Computed values

When Cu3Si [I4/mmm] is calculated with LDA, the unit cell volume is 90.43 Å³ and the number of atoms in the cell is 8.